DFT results

We ran r2SCAN on hexagonal Cr<sub>2</sub>GaC (space group P6<sub>3</sub>/mmc, hexagonal) and found that its mean net atomic charge of Cr from Bader analysis is 1.03 e, its mean net atomic charge of Ga from Bader analysis is -0.47 e and its mean net atomic charge of C from Bader analysis is -1.59 e.
When monoclinic RbTl<sub>2</sub>GaF<sub>6</sub> (space group P2<sub>1</sub>/c, monoclinic) is calculated with r2SCAN, the mean net atomic charge of Rb from Bader analysis is 0.90 e, the mean net atomic charge of Tl from Bader analysis is 0.87 e, the mean net atomic charge of Ga from Bader analysis is 2.18 e and the mean net atomic charge of F from Bader analysis is -0.81 e.
When trigonal MnTiWO<sub>6</sub> (space group P-31c, trigonal) is calculated with r2SCAN+U, the mean net atomic charge of Mn from Bader analysis is 1.65 e, the mean net atomic charge of Ti from Bader analysis is 2.37 e, the mean net atomic charge of W from Bader analysis is 3.19 e and the mean net atomic charge of O from Bader analysis is -1.20 e.
When monoclinic Ag<sub>2</sub>Pd<sub>3</sub>O<sub>8</sub> (space group C2/m, monoclinic) is calculated with r2SCAN, the mean net atomic charge of Ag from Bader analysis is 1.02 e, the mean net atomic charge of Pd from Bader analysis is 1.50 e and the mean net atomic charge of O from Bader analysis is -0.81 e.
When tetragonal Zr<sub>5</sub>RuRh<sub>4</sub> (space group P4/mmm, tetragonal) is calculated with r2SCAN, the mean net atomic charge of Zr from Bader analysis is 1.57 e, the mean net atomic charge of Ru from Bader analysis is -1.57 e and the mean net atomic charge of Rh from Bader analysis is -1.57 e.
We ran r2SCAN+U on rhombohedral Fr<sub>2</sub>TlMo<sub>3</sub>F<sub>12</sub> (space group R-3m, rhombohedral) and found that its mean net atomic charge of Fr from Bader analysis is 0.96 e, its mean net atomic charge of Tl from Bader analysis is 0.89 e, its mean net atomic charge of Mo from Bader analysis is 2.18 e and its mean net atomic charge of F from Bader analysis is -0.78 e.
We ran r2SCAN on NaLi3U2Se6 (space group C2/m) and found that its mean net atomic charge of Na from Bader analysis is 0.85 e, its mean net atomic charge of Li from Bader analysis is 0.91 e, its mean net atomic charge of U from Bader analysis is 1.96 e and its mean net atomic charge of Se from Bader analysis is -1.25 e.
We ran r2SCAN+rVV10 on monoclinic C<sub>6</sub>H<sub>7</sub>Cl<sub>2</sub>N (space group P2<sub>1</sub>/c, monoclinic) and found that its mean net atomic charge of C from Bader analysis is 0.18 e, its mean net atomic charge of H from Bader analysis is 0.19 e, its mean net atomic charge of N from Bader analysis is -1.38 e and its mean net atomic charge of Cl from Bader analysis is -0.52 e.